Formula  Symmetry  Functional  Result
Y3Sc4Pd4  Immm  DFT-r2SCAN  mean Bader basin volume (Y) 17.9 Å³; mean Bader basin volume (Sc) 13.1 Å³; mean Bader basin volume (Pd) 34.8 Å³
La3P2Se  P-3m1, trigonal  r²SCAN+rVV10  bulk modulus 77 GPa
Au2PdZr  Pmmn, orthorhombic  DFT-r2SCAN  elastic constant (C11) 265 GPa; elastic constant (C12) 134 GPa; elastic constant (C13) 108 GPa; elastic constant (C22) 180 GPa; elastic constant (C23) 148 GPa; elastic constant (C33) 273 GPa
LaSiF7  P21/m, monoclinic  DFT-r2SCAN  mean Bader charge (La) 2.46 e; mean Bader charge (Si) 3.43 e; mean Bader charge (F) -0.84 e
AmMnI6  C2/m, monoclinic  DFT-HSE06  sizes of the largest moments within atomic spheres (Am) 5.93 μB; sizes of the largest moments within atomic spheres (Mn) 4.49 μB; sizes of the largest moments within atomic spheres (I) 0.14 μB
elpasolite Rb2NaYF6  Fm-3m  DFT-r2SCAN  distance to the next valence band 0.00 eV
Ba2TcF8  C2/m  DFT-r2SCAN  field gradient Vzz (Ba) 13.6 ×10²¹ V/m²; field gradient's asymmetry (Ba) 0.19; quadrupole coupling size (Ba) 77.7 MHz; highest NQR line (Ba) 39.1 MHz; field gradient Vzz (Tc) -6.87 ×10²¹ V/m²; field gradient's asymmetry (Tc) 0.30
BaAgF4  C2/c  DFT-r2SCAN  computed band gap 1.15 eV